Calculated properties

Crystal	Space group	Theory	Result	lab value
Na4ScPa3Te8	R-3m	r²SCAN+rVV10	maximum integrated spin magnetization within an atomic sphere 1.43 μB	-
V-Zn-Al compound V₂ZnAl	P4/mmm, No. 123	DFT (r2SCAN)	maximum integrated spin magnetization within an atomic sphere 1.66 μB; total energy of the lowest non-AM ordering minus that of the lowest AM ordering -120 meV per magnetic atom	-
bismuth zinc vanadium oxide (Bi₂ZnVO₆)	Cm, No. 8	r²SCAN+U	maximum integrated spin magnetization within an atomic sphere 0.72 μB	-
CuSeF6	P-1	r²SCAN+U	maximum integrated spin magnetization within an atomic sphere 0.80 μB	-
TaNb2Te2Se4	P3m1	r²SCAN+rVV10	maximum integrated spin magnetization within an atomic sphere 0.55 μB	-
Pu-Cu compound PuCu₂	Imma, No. 74	DFT (r2SCAN)	maximum integrated spin magnetization within an atomic sphere 4.90 μB	-
Mn-Ru compound Mn₂Ru₅	C2/c, No. 15	DFT (r2SCAN)	maximum integrated spin magnetization within an atomic sphere 3.30 μB; total energy of the lowest non-AM ordering minus that of the lowest AM ordering -86 meV per magnetic atom	-
HTB-F₃Fe	Cmcm, No. 63	r²SCAN+U	maximum integrated spin magnetization within an atomic sphere 4.10 μB; total energy of the lowest non-AM ordering minus that of the lowest AM ordering -0.1 meV per magnetic atom	F3Fe (pyrochlore, Fd-3m): ordered moment = 3.32 μB (for Fe, neutron diffraction)
lanthanum copper manganese selenide (LaCuMnSe₃)	P2₁/m, No. 11	DFT (r2SCAN)	maximum integrated spin magnetization within an atomic sphere 4.40 μB	-